isotropic Eliashberg theory in PBEsol gives Sc2Ni2In (space group P4/mbm) an isotropic Migdal–Eliashberg critical temperature of 0.0 K.